DFT results

- La$_2$Pt$_2$SiGe$_3$ (Amm2, No. 38), ε_[001] = +1.5%, uniaxial: r²SCAN d$_{max}$ from Pt to its first coordination shell 2.558 angstrom, avg. transverse strain ε$_T$ -0.564 %